Crystal & Symmetry & System & Theory & Remark & Result \\
\hline
CaY$_2$ZrO$_6$ & #146 & Li substituting for Ca & r2SCAN with HSE06 band edges & - & emission width at 300 K (electron capture at charge 0) 0.67 eV \\
molybdic anhydride & #176 & Sb substituting for Mo & r2SCAN with HSE06 band edges & - & emission width at 300 K (hole capture at charge -1) 0.74 eV \\
Ba$_5$Pt$_2$O$_9$ & #150 & Y substituting for Ba, crystallographic site 2d, x/a = 1/3, y/b = 2/3, z/c = 0.25 & r2SCAN with HSE06 band edges & - & emission width at 300 K (hole capture at charge 0) 0.66 eV \\
aluminium orthovanadate & #12 & F substituting for O, atomic position 4i: 0.14, 0, 0.01 & r2SCAN with HSE06 band edges & further charges may be stable & emission width at 300 K (hole capture at charge 0) 0.57 eV \\
tetragonal yttrium oxide fluoride & #129 & O antisite on the F site & r2SCAN with HSE06 band edges & further charges may be stable & emission width at 300 K (electron capture at charge 0) 0.72 eV \\
terbium orthotantalate & #15 & Mg substituting for Tb & r2SCAN with HSE06 band edges & further charges may be stable & emission width at 300 K (electron capture at charge 0) 0.68 eV \\
lithium tetrafluoroaurate & #15 & O substituting for F, Wyckoff position 8f (0.11, 0.1, 0.68) & r2SCAN with HSE06 band edges & - & emission width at 300 K (hole capture at charge -1) 0.51 eV \\
AgZn$_3$InS$_5$ & #1 & Zn-site vacancy, position 1a, x/a = 0.5, y/b = 0.34, z/c = 0.01 & r2SCAN with HSE06 band edges & further charges may be stable & emission width at 300 K (electron capture at charge -1) 0.30 eV \\
orthorhombic LaYO3 & Pnma & Zr on La's site & r2SCAN with HSE06 band edges & - & emission width at 300 K (hole capture at charge 0) 0.68 eV \\
ternary skutterudite Ge3Ir2S3 & R-3 & Ir vacancy, site 18f at 0.0 0.5 0.75 & r2SCAN with HSE06 band edges & further charges may be stable & emission width at 300 K (hole capture at charge -2) 0.25 eV \\
4M-yttrium selenide fluoride & - & Se-site vacancy, 2e site (0.16, 0.25, 0.99) & r2SCAN with HSE06 band edges & further charges may be stable & emission width at 300 K (hole capture at charge +1) 0.49 eV \\
K$_4$GeSe$_4$ & #218 & Br substituting for Se, atomic position 24i: 0.1, 0.35, 0.61 & r2SCAN+rVV10 with HSE06 band edges & - & emission width at 300 K (hole capture at charge 0) 0.51 eV \\
La$_4$N$_2$Se$_3$ & #15 & N antisite on the Se site, 4e site (0, 0.4, 0.25) & r2SCAN+rVV10 with HSE06 band edges & - & emission width at 300 K (electron capture at charge 0) 0.46 eV \\
CuMg$_2$GaS$_4$ & #121 & F substituting for S & r2SCAN with HSE06 band edges & - & emission width at 300 K (hole capture at charge 0) 0.50 eV \\
wolframite-type magnesium molybdate & #13 & Li substituting for Mg & r2SCAN with HSE06 band edges & - & emission width at 300 K (electron capture at charge 0) 0.69 eV \\
rock-salt magnesium monosulfide & - & N substituting for S & r2SCAN with HSE06 band edges & - & emission width at 300 K (electron capture at charge 0) 0.60 eV \\